DFT results

Formula, Symmetry, System, Functional, Remark, Result
spinel ZnCr2S4, Fd-3m, "(110) surface, ending in half a plane of S over half a plane of Cr, half a plane of S and ZnCrS2", DFT-r2SCAN, -, surface energy 1.1 J/m2
MgAuIn, "P6̄2m, hexagonal", -, DFT-r2SCAN, -, interband ε2 (3 eV) 8.5; interband ε2 (5 eV) 2.8
KZnAlF₆, "Pnma, orthorhombic", -, DFT-r2SCAN, -, energy above hull 0.0 meV/atom; cohesive energy 4.55 eV/atom; density 3.53 g/cm³
Hf₄NiZn, "P4/mcc, tetragonal", -, DFT-r2SCAN, -, states at the Fermi level per eV per atom of its element (Hf 5d) 1.41; states at the Fermi level per eV per atom of its element (Ni 3d) 0.34; states at the Fermi level per eV per atom of its element (Zn 3d) 0.023
C₈H₁₂O₂, "P2₁, monoclinic", -, r2SCAN+rVV10 shifted to the HSE06 gap, -, refractive index at 589 nm (at 25° from c) 1.57; refractive index at 589 nm (along b) 1.65; refractive index at 589 nm (at 37° from a) 1.84
Ag₂Au₄Sb, "I4/mmm, tetragonal", -, DFT-r2SCAN, -, colour CIELAB (L*) 86; colour CIELAB (a*) -4; colour CIELAB (b*) 4; colour CIELAB (C*) 5
NaBeSb, P63/mmc, holes, r2SCAN + spin-orbit coupling, "The undoped crystal's own electrons and holes change the coefficient by 10 μV/K or more up to 10¹⁸ per cm³ at 900 K, and the second set's often at heavier doping and lower temperature too. Those values hang on the gap, and on giving electrons and holes the same relaxation time. r2SCAN usually makes a gap too narrow. HSE06 gives these bands a gap of 1.27 eV", "highest power factor over relaxation time (with a coefficient of at least 100 microvolt per K, 900 K) 32 ×10¹⁰ W/(m K² s)"
BeZnSnPbAs₄, "I4̄, tetragonal", -, MACE-MPA-0 (machine-learned potential), -, volume 25 Å³/atom
Ho4PbC3, P63/mmc, -, DFT-r2SCAN, -, volume 19 Å³/atom
beta-gallium(III) oxide, "C2/m, monoclinic", (S(O)–V(Ga)) defect complex, PBE0, S_O–v_Ga can rearrange into a lower defect; v_Ga can rearrange into a lower defect, binding energy (positive if they attract) (S_O(0) + v_Ga(0) → S_O–v_Ga(0)) 4.09 eV; binding energy (positive if they attract) (S_O(0) + v_Ga(-1) → S_O–v_Ga(-1)) 2.53 eV; binding energy (positive if they attract) (S_O(0) + v_Ga(-3) → S_O–v_Ga(-3)) 0.64 eV
Mg3Mo2O8(SeO3), P-1, -, DFT-r2SCAN, -, bulk modulus 105 GPa
ordered Ge₀.₂₅Si₀.₇₅O₂, "P3₂21, trigonal", Al(Ge) defect, r2SCAN with HSE06 band edges, further charges may be stable, transition level above valence band (0/-1) 2.47 eV; transition level below conduction band (0/-1) 4.50 eV
Be₂(BO₃)(OH)·H₂O, "P1, triclinic", at 300 K, r2SCAN+rVV10, -, frequency below which heat is carried (50%) 120 cm-1; frequency below which heat is carried (90%) 488 cm-1
Ba₆As₂IBr₃, "C2/m, monoclinic", -, r2SCAN+rVV10, -, nearest neighbours (Ba–As) 3.15 Å; nearest neighbours (Ba–Br) 3.28 Å; nearest neighbours (Ba–I) 3.44 Å
CrVO4, Pmn21, "couplings: orders-hse06, transition: Curie, tesla: 5", classical Monte Carlo in a field (on HSE06's couplings and r2SCAN+U's moments), -, peak entropy change in 5 T 16.9 J/(kg K); peak entropy change in 5 T per volume 79 mJ/(cm³ K)
Cd₂SnGeP₄, "I4̄, tetragonal", -, DFT-r2SCAN, -, elastic constant (C16) 0.4 GPa
CaAgGaF6, P-31c, electrons, r2SCAN + spin-orbit coupling, -, Seebeck coefficient at 900 K (doping 1e+18 per cm³) -560 μV/K; Seebeck coefficient at 900 K (doping 1e+19 per cm³) -363 μV/K; Seebeck coefficient at 900 K (doping 1e+20 per cm³) -179 μV/K
LiMgVO₄, "Cmcm, orthorhombic", electrons as charge carriers, r2SCAN + spin-orbit coupling, "The electrons are so heavy that they may hop rather than move in bands, which the calculation assumes", Seebeck coefficient at 300 K (doping 1e+18 per cm³) -699 μV/K; Seebeck coefficient at 300 K (doping 1e+19 per cm³) -501 μV/K; Seebeck coefficient at 300 K (doping 1e+20 per cm³) -306 μV/K; Seebeck coefficient at 300 K (doping 1e+21 per cm³) -136 μV/K
SrAu₃Sn₃, "Pmmn, orthorhombic", -, DFT-r2SCAN, -, resistivity times mean free path along worst axis 30.9 ×10⁻¹⁶ Ω m²
Ni₃InGe₂, "P6/mmm, hexagonal", compare: mixture, LDA against the same mixture relaxed again, -, energy in LDA above the mixture of its competing phases -5 meV per atom
Pd₁₂Au₆Al, "R3̄, rhombohedral", -, DFT-r2SCAN, -, "electrons per atom (filled shells, Pd 4d) 9.4; band centre from the Fermi level (filled shells, Pd 4d) -2.28 eV; electrons per atom (filled shells, Au 5d) 9.7; band centre from the Fermi level (filled shells, Au 5d) -4.04 eV; electrons per atom (filled shells, Al 3p) 1.9; band centre from the Fermi level (filled shells, Al 3p) -3.75 eV"
Ti₃NbC₄, "I4/mmm, tetragonal", (100)-oriented surface, DFT-r2SCAN, -, adsorption energy of H by r2SCAN -0.32 eV
SnMgSeTe, "P6₃mc, hexagonal", -, SG4, -, hole mass (harmonic mean over directions) 0.486 m_e
Sr₅YSe₆, "C2/m, monoclinic", -, r2SCAN+rVV10, -, bulk modulus 52 GPa